According to r2SCAN+rVV10, PtPBr2 in Cm has an energy above hull of 41 meV/atom, a cohesive energy of 3.61 eV/atom, a states at Fermi level of 0.28 per eV per atom, an unenhanced Sommerfeld coefficient of 2.64 mJ/(mol K²), a density of 6.84 g/cm³ and a formation energy with spin-orbit coupling of -0.441 eV/atom. According to r²SCAN, Ti3SiO in Cmcm has a vibrational entropy (50 K) of 2.5 J/(mol K), a vibrational entropy (100 K) of 16.0 J/(mol K), a vibrational entropy (200 K) of 58.5 J/(mol K), a vibrational entropy (298 K) of 96.0 J/(mol K), a vibrational entropy (600 K) of 174.5 J/(mol K) and a vibrational entropy (1000 K) of 236.0 J/(mol K). At the r²SCAN level, TiMnCoPt in F-43m, #216 shows an energy above hull of 8 meV/atom, a cohesive energy of 5.20 eV/atom, a states at Fermi level of 0.40 per eV per atom, an unenhanced Sommerfeld coefficient of 3.80 mJ/(mol K²), a density of 10.45 g/cm³ and a formation energy with spin-orbit coupling of -0.621 eV/atom. According to PBEsol+DMFT, Ru5Rh3 in Im-3m, #229 has an electronic heat capacity coefficient γ of 71.944 mJ/(mol K²). According to r²SCAN, ordered Si0.5Ge0.5 in P-6m2, #187 has a lowest optical phonon at the zone centre (negative if imaginary) of 77.74 cm⁻¹, a mean linear thermal expansion coefficient at 300 K of 4.128 10⁻⁶/K, a thermal expansion coefficient across the c axis at 300 K of 3.927 10⁻⁶/K, a thermal expansion coefficient along the c axis at 300 K of 4.529 10⁻⁶/K, a mean Grüneisen parameter at 300 K of 0.629 and a heat capacity at constant pressure at 300 K of 21.44 J/(mol K). According to r²SCAN, Na4Cd3PaO8 in R-3m, #166 has an energy above hull of 40 meV/atom, a cohesive energy of 4.24 eV/atom, a states at Fermi level of 0.23 per eV per atom, an unenhanced Sommerfeld coefficient of 8.8 mJ/(mol K²), a density of 6.14 g/cm³ and a formation energy with spin-orbit coupling of -1.954 eV/atom. According to PBEsol+DMFT, CuAsS in Pmn21, #31 (with the lattice vectors of NiAsS) has an electronic heat capacity coefficient γ of 2.481 mJ/(mol K²). According to r²SCAN, SrPd2In2 in I4/mmm has an energy above hull of 37 meV/atom, a cohesive energy of 3.63 eV/atom, a states at Fermi level of 0.41 per eV per atom, an unenhanced Sommerfeld coefficient of 4.90 mJ/(mol K²) and a density of 7.47 g/cm³. At the PBEsol+DMFT level, HfMn2As2 in I4/mmm, #139 (+1% biaxial (110) strain at constant perpendicular cell length) shows an electronic heat capacity coefficient γ of 14.525 mJ/(mol K²). According to r²SCAN, CaPd5Bi2 in Immm, #71 has an energy above hull of 48 meV/atom, a cohesive energy of 3.80 eV/atom, a states at Fermi level of 0.47 per eV per atom, an unenhanced Sommerfeld coefficient of 8.88 mJ/(mol K²), a density of 10.2 g/cm³ and a formation energy with spin-orbit coupling of -0.369 eV/atom. According to r²SCAN, Gd6Mg23C in Fm-3m, #225 has an energy above hull of 0.0 meV/atom, a cohesive energy of 2.48 eV/atom, a states at Fermi level of 0.49 per eV per atom, an unenhanced Sommerfeld coefficient of 35.1 mJ/(mol K²) and a density of 3.47 g/cm³. At the PBEsol+DMFT level, Nb2SiB in P63/mmc, #194 shows an electronic heat capacity coefficient γ of 4.776 mJ/(mol K²).